First-principles data

tetragonal Sr4Sb2S (I4/mmm); r2SCAN+SOC; hole mass (harmonic mean over directions): 0.324 m_e